Simulation summary

## Y6Si2AsTe3 (C2/m)
r2SCAN+rVV10 results
states at the Fermi level: 0.20 per eV per atom

## HfPd<sub>3</sub> (R-3m)
r²SCAN results
states at the Fermi level: 0.27 per eV per atom

## PdAu<sub>2</sub>Sn<sub>4</sub> (C2/m)
r²SCAN results
states at the Fermi level: 0.33 per eV per atom

## Zr<sub>3</sub>CTe (Cmcm)
r²SCAN results
states at the Fermi level: 0.29 per eV per atom

## AuZr<sub>2</sub>S<sub>4</sub> (Fd-3m)
r²SCAN results
states at the Fermi level: 0.47 per eV per atom

## Sr<sub>3</sub>Ir<sub>3</sub>Ga<sub>8</sub> (Immm)
r²SCAN results
states at the Fermi level: 0.45 per eV per atom

## Co<sub>3</sub>Ni<sub>2</sub>Rh (Fddd)
r²SCAN results
states at the Fermi level: 0.81 per eV per atom

## RuAg<sub>2</sub>Zn<sub>5</sub> (I4/mmm)
r²SCAN results
states at the Fermi level: 0.33 per eV per atom

## Sc<sub>3</sub>RhPt<sub>3</sub> (R-3)
r²SCAN results
states at the Fermi level: 0.47 per eV per atom

## Ba2MgZn3 (Cmcm)
r²SCAN results
states at the Fermi level: 0.52 per eV per atom

## Zr<sub>2</sub>AsSe<sub>6</sub> (C2/m)
r2SCAN+rVV10 results
states at the Fermi level: 0.44 per eV per atom

## Zr<sub>2</sub>V<sub>3</sub>Mn (R-3m)
r²SCAN results
states at the Fermi level: 0.80 per eV per atom